DFT results

Crystal & Space group & Functional & Remark & Net moment per formula unit [μB] \\
\hline
PtCrPaO$_6$ & P$\bar{3}$1c, trigonal & DFT-r2SCAN & - & 0.00 \\
W$_2$CoPtNi$_2$ & P4mm, tetragonal & DFT-HSE06 & another spin order may be lower & 2.82 \\
Ba$_4$ZrMn$_3$O$_{12}$ & R$\bar{3}$m, rhombohedral & DFT-r2SCAN & other calculations of this phase find no net moment & 3.0 \\
MnNiAs & P4/nmm, tetragonal & r2SCAN+rVV10 & - & 0.00 \\
MnP (manganese monophosphide) & P6$_3$/mmc, hexagonal & DFT-r2SCAN & not the ground state & 2.29 \\
AgScMnCl6 & P312 & DFT (LDA) & another spin order may be lower & 5.00 \\
CrN (chromium(III) nitride) & I4/mmm, tetragonal & BEEF-vdW & - & 0.00 \\
Hf5Fe4Ga & P4/mmm & DFT-HSE06 & another spin order may be lower & 1.35 \\
TlFeO3 & Pnma & r2SCAN+U & - & 0.00 \\
Cs2LuIO6 & Fm-3m & r2SCAN+rVV10 & - & 0.00 \\
Co$_3$Si$_5$ & P$\bar{4}$n2, tetragonal & DFT-r2SCAN & the magnetic order is undecided & 0.50 \\
Bi$_2$Co$_2$O$_5$ & I4/mmm, tetragonal & r2SCAN+U+rVV10 & - & 0.00 \\
Fe$_3$CoPdIr & P3m1, trigonal & DFT-HSE06 & another spin order may be lower & 12.43 \\
CaNdTl$_2$ & P4/mmm, tetragonal & BEEF-vdW & 4f moments left out & 0.00 \\
GdWC2 & Pnma & DFT-r2SCAN & the magnetic order is undecided & 0.00 \\
Ni$_5$Co$_2$Sn & I4/mmm, tetragonal & WC & another spin order may be lower & 5.23 \\
BeB$_2$N$_2$ & R$\bar{3}$m, rhombohedral & DFT-r2SCAN & - & 0.00 \\
NbNCl$_2$ & Imm2, orthorhombic & r2SCAN+rVV10 & - & 0.00 \\
PaOs$_2$ & Fd$\bar{3}$m, cubic & DFT-r2SCAN & - & 0.00 \\
BaSc2Os & P4/nmm & DFT-r2SCAN & - & 0.00 \\
Pb5Re2O12 & P-1 & r2SCAN+rVV10 & - & 0.00 \\
CrMoF$_6$ & R$\bar{3}$, rhombohedral & v2-sregTM & other calculations of this phase find no net moment & 6.00 \\
OsSi (osmium monosilicide) & Pm$\bar{3}$m, cubic & DFT (LDA) & - & 0.00 \\
delta′-SrSiO3 & P21/c & DFT-r2SCAN & - & 0.00 \\
MgMo$_3$B$_8$ & Fmmm, orthorhombic & DFT-r2SCAN & - & 0.00 \\
W$_2$Mo$_2$TcN$_3$ & P3m1, trigonal & DFT-PBEsol & - & 0.00 \\
BaIn & Cmcm & DFT-r2SCAN & - & 0.00 \\
PdCu$_3$Sb & P4/nmm, tetragonal & DFT-r2SCAN & - & 0.00 \\
tetragonal uranium disilicide & - & DFT-r2SCAN & - & 0.00 \\
Na2NiF4 & Pbam & DFT-HSE06 & the magnetic order is undecided & 0.00 \\
Ni$_7$FeO$_8$ & Fm$\bar{3}$m, cubic & r2SCANh & - & 2.00 \\
C$_5$N & R$\bar{3}$c, rhombohedral & r2SCAN+rVV10 & - & 0.00 \\